| crystal | space group | method | result |
|---|---|---|---|
| Ta8W8PtC8N7 | P-6m2 | r2SCAN | magnetic moment 0.00 μB/formula unit |
| bismuth protactinium oxide (BiPaO4) | I4_1/amd | r²SCAN+rVV10 | total magnetic moment 0.00 μB per formula unit |
| ScPt2Sn2 intermetallic | P-3m1 | r2SCAN | magnetic moment per formula unit 0.00 μB |
| TlZn25PS25 | R3 | r2SCAN | magnetic moment 0.00 μB per formula unit |